First-principles data

Formula; Space group; Theory; Unit cell volume [Å³]; Number of formula units Z
Mg2Hf2Ti; I4/mmm; mBEEF; 207.3; 2